Calculated properties

Crystal	Space group	Functional	Result
W5Mo3	R32	PET-OMat-S (machine-learned potential)	mean atomic volume 16.3 Å3/atom
Sc2Ti3C5	C2/m	DFT-PBE	magnetic moment per atom 0.00 Bohr magnetons per atom